Simulation summary

SevenNet-0 (machine-learned potential) gives Fe2Te3 (R-3) a unit cell volume (hexagonal axes) of 622.9 Å³, a number of formula units Z of 6 and a volume per atom of 20.76 Å³.